Calculated properties

## ZrHfO₄ (Pc)
SevenNet-l3i5+D3(BJ) (machine-learned potential) results
unit cell volume (12 atoms): 136.2 Å³

## Se5S4 (P1)
PBE+D3(BJ) results
remark: doubtful
unit cell volume (9 atoms): 212.3 Å³
volume per atom: 23.59 Å³